{"compound": "MgZn2(AsO4)2", "space_group": "P2_1/c, No. 14", "method": "r2SCAN", "vibrational contribution to the entropy at 50 K [J/(mol K)]": 20, "vibrational contribution to the entropy at 100 K [J/(mol K)]": 68, "vibrational contribution to the entropy at 200 K [J/(mol K)]": 169, "vibrational contribution to the entropy at 298 K [J/(mol K)]": 255, "vibrational contribution to the entropy at 600 K [J/(mol K)]": 443, "vibrational contribution to the entropy at 1000 K [J/(mol K)]": 599}
{"compound": "cubic niobium stannide (Nb3Sn)", "method": "PBEsol+DMFT", "electronic specific-heat coefficient γ [mJ/(mol K²)]": 22.188, "measured": "Sommerfeld coefficient = 54 mJ/(mol K²) (0 K, sintered powder, in 52 kG field)"}
{"compound": "scandium chromium indium carbide (Sc4Cr2In3C3)", "space_group": "C2/c, No. 15", "method": "r2SCAN", "energy above the convex hull [meV/atom]": 38, "cohesive energy E_c [eV per atom]": 4.88, "density of states at the Fermi energy [per eV per atom]": 0.32, "bare electronic specific heat coefficient γ [mJ/(mol K²)]": 8.9, "mass per unit volume [g cm⁻³]": 5.58}
{"compound": "Sr5Pt2Ga5 intermetallic", "space_group": "C2/m, No. 12", "method": "r2SCAN", "energy above the convex hull [meV/atom]": 120, "cohesive energy E_c [eV per atom]": 3.47, "density of states at the Fermi energy [per eV per atom]": 0.88, "bare electronic specific heat coefficient γ [mJ/(mol K²)]": 24.8, "mass per unit volume [g cm⁻³]": 5.87, "DFT+SOC formation energy [eV per atom]": -0.589}
{"compound": "ErRh2Si2", "space_group": "I4/mmm", "method": "r2SCAN", "energy above the convex hull [meV/atom]": 0.0, "density of states at the Fermi energy [per eV per atom]": 0.42, "bare electronic specific heat coefficient γ [mJ/(mol K²)]": 5.00, "mass per unit volume [g cm⁻³]": 8.91}
{"compound": "Mn6Rh5Au", "space_group": "Immm", "method": "r2SCAN", "energy above the convex hull [meV/atom]": 8, "cohesive energy E_c [eV per atom]": 4.58, "density of states at the Fermi energy [per eV per atom]": 0.46, "bare electronic specific heat coefficient γ [mJ/(mol K²)]": 13.1, "mass per unit volume [g cm⁻³]": 10, "DFT+SOC formation energy [eV per atom]": -0.420}
{"compound": "tungsten molybdenum tin sulfide (WMo2SnS8)", "space_group": "Pm, No. 6", "method": "PBEsol+DMFT", "electronic specific-heat coefficient γ [mJ/(mol K²)]": 3.46}
{"compound": "bismuth zinc scandium oxide (BiZn2ScO6)", "space_group": "R3, No. 146", "method": "r2SCAN", "constant-volume heat capacity at 50 K [J/(mol K)]": 33, "constant-volume heat capacity at 100 K [J/(mol K)]": 86, "constant-volume heat capacity at 200 K [J/(mol K)]": 161, "constant-volume heat capacity at 298 K [J/(mol K)]": 199, "constant-volume heat capacity at 600 K [J/(mol K)]": 234, "constant-volume heat capacity at 1000 K [J/(mol K)]": 244}
{"compound": "CoCu3Al intermetallic", "space_group": "I4mm, No. 107", "system": "(110) surface, thickness t = 3.8 Å", "method": "PBEsol+DMFT", "electronic specific-heat coefficient γ [mJ/(mol K²)]": 119.55}
{"compound": "Mo2GeSe6", "space_group": "C2/m", "method": "PBEsol+DMFT", "electronic specific-heat coefficient γ [mJ/(mol K²)]": 7.767}
{"compound": "La2YAu2Zn2Si4", "space_group": "Immm", "method": "r2SCAN", "energy above the convex hull [meV/atom]": 79, "cohesive energy E_c [eV per atom]": 4.36, "density of states at the Fermi energy [per eV per atom]": 0.37, "bare electronic specific heat coefficient γ [mJ/(mol K²)]": 9.7, "mass per unit volume [g cm⁻³]": 7.41, "DFT+SOC formation energy [eV per atom]": -0.697}
{"compound": "cadmium zinc telluride (CdZn2Te3)", "space_group": "Cc, No. 9", "method": "r2SCAN+rVV10", "constant-volume heat capacity at 50 K [J/(mol K)]": 67.8, "constant-volume heat capacity at 100 K [J/(mol K)]": 114.6, "constant-volume heat capacity at 200 K [J/(mol K)]": 139.2, "constant-volume heat capacity at 298 K [J/(mol K)]": 144.6, "constant-volume heat capacity at 600 K [J/(mol K)]": 148.2, "constant-volume heat capacity at 1000 K [J/(mol K)]": 149.4}
{"compound": "LaMg2Au4In intermetallic", "space_group": "R-3m, No. 166", "method": "r2SCAN", "energy above the convex hull [meV/atom]": 88, "cohesive energy E_c [eV per atom]": 3.54, "density of states at the Fermi energy [per eV per atom]": 0.44, "bare electronic specific heat coefficient γ [mJ/(mol K²)]": 8.24, "mass per unit volume [g cm⁻³]": 10.58, "DFT+SOC formation energy [eV per atom]": -0.620}
{"compound": "Zr8Rh", "space_group": "I4/mmm", "method": "PBEsol+DMFT", "electronic specific-heat coefficient γ [mJ/(mol K²)]": 32.004}
{"compound": "Ba2CaC6O6N6", "space_group": "R-3, No. 148", "method": "r2SCAN", "vibrational contribution to the entropy at 50 K [J/(mol K)]": 32, "vibrational contribution to the entropy at 100 K [J/(mol K)]": 101, "vibrational contribution to the entropy at 200 K [J/(mol K)]": 227, "vibrational contribution to the entropy at 298 K [J/(mol K)]": 330, "vibrational contribution to the entropy at 600 K [J/(mol K)]": 575, "vibrational contribution to the entropy at 1000 K [J/(mol K)]": 802}
{"compound": "inverse perovskite Ca3SnO", "method": "r2SCAN", "vibrational contribution to the entropy at 50 K [J/(mol K)]": 12.5, "vibrational contribution to the entropy at 100 K [J/(mol K)]": 47.5, "vibrational contribution to the entropy at 200 K [J/(mol K)]": 109.5, "vibrational contribution to the entropy at 298 K [J/(mol K)]": 153.5, "vibrational contribution to the entropy at 600 K [J/(mol K)]": 236.5, "vibrational contribution to the entropy at 1000 K [J/(mol K)]": 299.5}
{"compound": "CoTiSe4", "space_group": "P2/m", "method": "r2SCAN+rVV10", "energy above the convex hull [meV/atom]": 94, "cohesive energy E_c [eV per atom]": 4.19, "density of states at the Fermi energy [per eV per atom]": 0.46, "bare electronic specific heat coefficient γ [mJ/(mol K²)]": 6.48, "mass per unit volume [g cm⁻³]": 5.74}
{"compound": "ZrCuP", "space_group": "P-6m2", "method": "r2SCAN", "energy above the convex hull [meV/atom]": 85, "cohesive energy E_c [eV per atom]": 5.28, "density of states at the Fermi energy [per eV per atom]": 0.11, "bare electronic specific heat coefficient γ [mJ/(mol K²)]": 0.81, "mass per unit volume [g cm⁻³]": 6.78}
{"compound": "Cu2SnGaP4", "space_group": "I-4", "method": "PBEsol+DMFT", "electronic specific-heat coefficient γ [mJ/(mol K²)]": 9.424}
{"compound": "mcbirneyite (copper(II) orthovanadate) (Cu3V2O8)", "method": "harmonic phonons in HSE06 (with PBEsol+U's Born charges)", "HSE06 vibrational entropy S_vib at 298 K [J/(mol K)]": 259, "lattice heat capacity at 298 K from HSE06 harmonic phonons [J/(mol K)]": 238, "first phononic band gap edge ratio ω_top/ω_bottom from HSE06 (1 when there is no gap)": 1.02, "HSE06 hybrid-functional frequency of the top Gamma-point mode excluding the LO shift [1/cm]": 941, "largest imaginary phonon frequency (HSE06, given as negative, 0 if none) [1/cm]": 0, "minimum Γ-point optical mode frequency with the HSE06 hybrid functional (imaginary modes negative) [1/cm]": 83}
{"compound": "MoCo5 intermetallic", "space_group": "P-62m, No. 189", "method": "PBEsol+DMFT", "electronic specific-heat coefficient γ [mJ/(mol K²)]": 42.312}
{"compound": "barium strontium oxide (Ba3Sr4O7)", "space_group": "Immm, No. 71", "method": "r2SCAN", "constant-volume heat capacity at 50 K [J/(mol K)]": 94, "constant-volume heat capacity at 100 K [J/(mol K)]": 203, "constant-volume heat capacity at 200 K [J/(mol K)]": 293, "constant-volume heat capacity at 298 K [J/(mol K)]": 321, "constant-volume heat capacity at 600 K [J/(mol K)]": 342, "constant-volume heat capacity at 1000 K [J/(mol K)]": 346}
{"compound": "ScNiAl2 intermetallic", "space_group": "Cmcm, No. 63", "method": "ab initio molecular dynamics (r2SCAN, at a learned potential's melting point)", "enthalpy of fusion from ab initio molecular dynamics [kJ/mol]": 115.2, "volume expansion on melting ΔV/V_s [%]": 5.4, "volume of the solid at the calculated melting point from ab initio molecular dynamics [Å^3/atom]": 16.81, "melt density from ab initio molecular dynamics at the calculated melting temperature [g cm⁻³]": 3.69, "liquid-phase diffusion constant ⟨D⟩ averaged over all atoms at the computed melting point, from DFT-MD [10⁻⁵ cm²/s]": 1.9, "electronic DOS at E_F of the melt from ab initio molecular dynamics at the calculated melting temperature [per eV and atom]": 0.57}
{"compound": "Mn2F5", "space_group": "C2/c", "method": "r2SCAN+U", "energy above the convex hull [meV/atom]": 47, "density of states at the Fermi energy [per eV per atom]": 0.10, "bare electronic specific heat coefficient γ [mJ/(mol K²)]": 1.61, "mass per unit volume [g cm⁻³]": 4.37, "measured": "Mn2F5 (phase not stated): density = 3.93 g/cm³ (powder, X-ray density from the cell, X-ray diffraction)"}